First-principles data

When Hf2GaBi3 (P-4m2) (biaxial ε∥ = -3%, (001) plane) is calculated with PET-MAD-S 1.6 (machine-learned potential), the lowest optical phonon at the zone centre (negative if imaginary) is 57.06 cm⁻¹. We ran r2SCAN meta-GGA on Zr3AlO (Cmcm) and found that its plasma energy in r2SCAN is 3.61 eV, its resistivity at 300 K of a square wire 8 nm wide in r2SCAN is 25.0 μΩ cm, its phonon-limited resistivity at 77 K by Ziman's formula is 4.96 μΩ cm, its Drude lifetime of the electrons at 300 K in r2SCAN is 9.8 fs, its rise of the phonon-limited resistivity with temperature at 300 K in r2SCAN is 0.382 % per K and its ratio of the highest to the lowest resistivity by direction in r2SCAN is 6.73. We ran r2SCAN meta-GGA on Ho3ScO6 (R-3) (temp. 300 K) and found that its frequency below which heat is carried in 100 nm grains (50%) is 73 cm-1 and its frequency below which heat is carried in 100 nm grains (90%) is 147 cm-1. When MgPt5Sn (P4/mmm) is calculated with r2SCAN meta-GGA, the bulk modulus is 184 GPa. We ran PBEsol, at the ground state's structure on Cs3Y2I9 (C2/c) and found that its estimated depth of Ce³⁺'s 5d level below the conduction band is 0.65 eV. When AgCu2VSe4 (P-42m) (temp. 300 K) is calculated with r2SCAN meta-GGA, the lattice thermal conductivity is 3.6 W/(m K), the isotopically pure lattice thermal conductivity is 3.6 W/(m K), the lattice thermal conductivity in 100 nm grains is 1.8 W/(m K), the lattice thermal diffusivity is 2.2 mm²/s, the isochoric heat capacity is 1.62 MJ/(m³ K) and the heat capacity weighted anharmonic linewidth percent of frequency is 2.2. When Sr2Cu4ZnGe3 (P-4m2) is calculated with r2SCAN meta-GGA, the field gradient Vzz (Sr) is 1.91 ×10²¹ V/m², the field gradient's asymmetry (Sr) is 0.11, the quadrupole coupling size (Sr) is 14.1 MHz, the highest NQR line (Sr) is 2.34 MHz, the field gradient Vzz (Zn) is 2.34 ×10²¹ V/m² and the field gradient's asymmetry (Zn) is 0.00. When TiCo2Al2 (R3m) (uniaxially strained by -3% along [0001]) is calculated with EAM (force field) (remark: doubtful: it relaxed to a cell whose proportions differ from the given one's by over 8%), the volume is 14.4 Å³ per atom. When the (10-1) surface of Ca2PdCu (P21/m) (ending in Cu over Ca) is calculated with r2SCAN meta-GGA, the work function is 3.17 eV. When RhIr3Si2 (Pmc21) is calculated with r2SCAN meta-GGA, the elastic constant (C11) is 456 GPa, the elastic constant (C12) is 238 GPa, the elastic constant (C13) is 212 GPa, the elastic constant (C22) is 410 GPa, the elastic constant (C23) is 249 GPa and the elastic constant (C33) is 338 GPa. We ran r2SCAN meta-GGA on Mg5AgAu4 (P4/mmm) and found that its interband ε2 (0.5 eV) is 33, its interband ε2 (0.75 eV) is 19, its interband ε2 (1 eV) is 20, its interband ε2 (1.25 eV) is 24, its interband ε2 (1.5 eV) is 31 and its interband ε2 (2 eV) is 13. We ran DFT (PBEsol) on In7AlP8 (F-43m) (remark: doubtful) and found that its static dielectric constant is 13.6.